{"compound": "wurtzite ZnS", "space_group": "P63mc", "method": "r2SCAN meta-GGA", "remark": "of the electrons alone, at long wavelengths", "refractive index (RI)": 2.32, "birefringence": 0.0234, "measured": "ZnS (phase not stated): refractive index 2.4 (approximate); ZnS (wurtzite, P63mc): size of the birefringence 0.02"}
{"compound": "B2 Mo1 O6 Sc1", "space_group": "R-3, no. 148", "method": "HSE06 hybrid DFT", "max. atomic moment [Bohr magnetons]": 1.79, "μ_0M_s [T]": 0.00, "energy of the lowest non-ferromagnetic order relative to the ferromagnetic state [meV per magnetic atom]": -7}